According to r²SCAN with HSE06 band edges, In on Mg's site in AgMgInF6 (P42nm) (in the growth that favours it most) has a formation energy at the VBM for charge state -1 of 4.99 eV.
At the DFT (r2SCAN) level, Sc5Mg2Ni2Cu (P4/mbm) shows a reflectivity (450 nm) of 52 %, a reflectivity (550 nm) of 50 %, a reflectivity (633 nm) of 54 % and a reflectivity (650 nm) of 55 %.